Calculated properties

crystal & symmetry & theory & remark & result \\
\hline
La3Au3As4 & C2/m & r2SCAN+rVV10 & - & magnetic moment per formula unit 0.00 μB \\
GdCu6O8Cl & Fm-3m & r2SCAN meta-GGA & the magnetic order is undecided & net magnetic moment per formula unit 3.00 μB \\
LiMn2F5 & P-1 & DFT (PBE) & - & net magnetic moment per formula unit 0.00 μB \\
Nb3P2Se5 & I4mm & r2SCAN meta-GGA & - & magnetic moment 0.00 μB per formula unit \\
IrRuO3 & Pm-3m & revTPSS & doubtful; another spin order may be lower & total magnetic moment per formula unit 1.72 μB \\
CoFe & Cmmm & revPBE & - & total spin moment per formula unit 4.47 μB \\
LiFeH4 & Cmmm & DFT (PBE) & another spin order may be lower & net magnetic moment per formula unit 1.68 μB \\
LaRu2P2 & P21/m & r2SCAN meta-GGA & - & total spin moment 0.00 μB per formula unit \\
L12 ScPt3 & Pm-3m & DFT-LDA & - & total spin moment 0.00 μB/formula unit \\
TaFeCoPb & F-43m & DFT (PBEsol) & another spin order may be lower & total spin moment per formula unit 2.01 μB \\
Ni3Pt4In & Pmmm & HSE06 hybrid DFT & another spin order may be lower & net magnetic moment 4.26 μB per formula unit \\
C14H14CoN2O8 & P-1 & r2SCAN+rVV10 & - & net magnetic moment per formula unit 0.00 μB \\
Li2La6Y2Si6O24(O2) & P-1 & r2SCAN meta-GGA & - & magnetic moment 0.00 μB/formula unit \\
CaV4O10 & Pmm2 & r2SCAN+U & - & magnetic moment 0.00 μB per formula unit \\
Fe2CoPd3 & P2/m & HSE06 hybrid DFT & another spin order may be lower & magnetic moment 9.96 μB/formula unit \\
CeGeO4 (cerium(IV) germanate) & I41/amd & r2SCAN meta-GGA & - & total spin moment 0.00 μB per formula unit \\